First-principles data

With DFT (PBEsol), we obtain for CsTiTe2 (cesium titanium telluride) in C2/c a unit cell volume (Z = 4) of 635.2 Å³.

Calculations on calcite-type FeBO3 with B3LYP yield a unit cell volume (hexagonal axes) of 275.1 Å³ and a number of formula units Z of 6.